Crystal & Symmetry & Functional & Remark & Result \\
\hline
NbMoW$_{5}$ intermetallic & Cm & PBEsol & doubtful: it relaxed to a cell whose proportions differ from the given one's by over 8% & conventional cell volume (Z = 2) 222.1 Å³ \\
LiBrF$_{6}$ & R$\bar{3}$m & r²SCAN & - & conventional cell volume (hexagonal axes, 24 atoms) 383.1 Å³; volume per atom 15.96 Å³ \\
zinc-blende cadmium(II) selenide & F$\bar{4}$3m & PBEsol & - & conventional cell volume (8 atoms) 225.8 Å³ \\
alpha-quartz GeO2 & P3121 & PET-OMAD-S (machine-learned potential) & - & conventional cell volume 122.4 Å³; number of formula units Z 3 \\
RbKBr$_{2}$ (rubidium potassium bromide) & Fm$\bar{3}$m & SOGGA & - & conventional cell volume (16 atoms) 512.3 Å³; volume per atom 32.02 Å³ \\
SrGaSbO$_{5}$ & C2/c & r²SCAN & - & conventional cell volume (32 atoms) 429.4 Å³ \\
La$_{2}$ZrTiSi$_{2}$ (lanthanum zirconium titanium silicide) & P$\bar{4}$m2 & PBEsol & - & conventional cell volume 137.0 Å³; number of atoms in the cell 6 \\
Ag4Zn5Ga2 & P2/m & r²SCAN & - & conventional cell volume (11 atoms) 174.1 Å³ \\
VFeCoGe (vanadium iron cobalt germanide) & P4mm & MACE-MPA-0 (machine-learned potential) & - & conventional cell volume (Z = 1) 47.44 Å³ \\
CsCl-type potassium hydride & Pm$\bar{3}$m & SevenNet-l3i5+D3(BJ) (machine-learned potential) & - & conventional cell volume 39.42 Å³; number of formula units Z 1; volume per atom 19.71 Å³ \\
B-ditantalum pentoxide & - & r²SCAN & - & conventional cell volume (Z = 4) 336.8 Å³; volume per atom 12.03 Å³ \\
Ca$_{4}$Ni$_{3}$B$_{4}$N$_{4}$ & P$\bar{4}$2m & PBE & - & conventional cell volume (Z = 1) 191.4 Å³ \\